According to PBEsol, Ni₄ZrSrP₄ in C2/m has a conventional cell volume (20 atoms) of 273.1 Å³.

At the r2SCAN+rVV10 level, Sn₃AuAs in C2/m shows a conventional cell volume (20 atoms) of 554.0 Å³.

According to LDA, GaTi₂N in P6₃/mmc has a conventional cell volume (8 atoms) of 98.82 Å³.

According to PBE, InTlF₆ in R3̄ has a conventional cell volume (hexagonal axes) of 404.0 Å³ and a number of atoms in the cell of 24.

According to LDA, NiRu in P3m1 has a conventional cell volume of 71.04 Å³, a number of formula units Z of 3 and a volume per atom of 11.84 Å³.

At the PBEsol level, BiNbLu₂O₈ in C2 shows a conventional cell volume of 291.1 Å³ and a number of formula units Z of 2.

At the r2SCAN level, KCO₂N₃ in P2₁/c shows a conventional cell volume (28 atoms) of 412.4 Å³ and a volume per atom of 14.73 Å³.

At the PET-OMat-S (machine-learned potential) level, wurtzite CdSe shows a conventional cell volume (4 atoms) of 119.6 Å³ and a volume per atom of 29.89 Å³.

At the optPBE-vdW level, AgIr₈ in I4/mmm shows a conventional cell volume (18 atoms) of 278.4 Å³.

According to r2SCAN+rVV10, AgKCl₄ in C2/c has a conventional cell volume (Z = 4) of 628.8 Å³ and a volume per atom of 26.20 Å³.

At the r2SCAN level, Cs2Rb2KCuP2 in R-3m shows a conventional cell volume (hexagonal axes) of 815.8 Å³ and a number of formula units Z of 3.

At the r2SCAN level, 4H-SiC shows a conventional cell volume of 82.59 Å³, a number of formula units Z of 4 and a volume per atom of 10.32 Å³.

At the PET-OMat-S (machine-learned potential) level, monoclinic Ga₂S₃ shows a conventional cell volume (20 atoms) of 458.5 Å³.

At the r2SCANh level, Zr₈O₈TeSe₇ in R3 shows a conventional cell volume (hexagonal axes) of 1210 Å³ and a number of atoms in the cell of 72.

According to PET-OMAD-S (machine-learned potential), orthorhombic PdSi has a conventional cell volume (8 atoms) of 116.2 Å³.

According to HSE06, NiAs-type NbS in P63/mmc has a conventional cell volume (4 atoms) of 61.00 Å³.

According to r2SCAN, Zn3CdS3Se in Amm2 has a conventional cell volume (16 atoms) of 347.9 Å³.

According to SevenNet-0 (machine-learned potential), Ag₂Te in Cmce has a conventional cell volume (Z = 4) of 293.8 Å³.

According to r2SCAN, phenacite-type MoLi₂O₄ has a conventional cell volume (hexagonal axes, Z = 18) of 1691 Å³.

At the MACE-MPA-0 (machine-learned potential) level, ordered CoGe₀.₅Si₀.₅ in C2/m shows a conventional cell volume (16 atoms) of 202.2 Å³ and a volume per atom of 12.64 Å³.

At the SevenNet-l3i5 (machine-learned potential) level, In₂Sc₂YN₅ in Cmcm shows a conventional cell volume of 514.5 Å³, a number of formula units Z of 4 and a volume per atom of 12.86 Å³.

At the revPBE level, body-centered cubic Ta shows a conventional cell volume (2 atoms) of 37.05 Å³.

At the r2SCAN level, AlBN2 in Pmc21 shows a conventional cell volume of 64.36 Å³, a number of formula units Z of 2 and a volume per atom of 8.046 Å³.

At the r2SCAN level, MnPb₃S₄ in P4/nmm shows a conventional cell volume of 426.9 Å³ and a number of formula units Z of 2.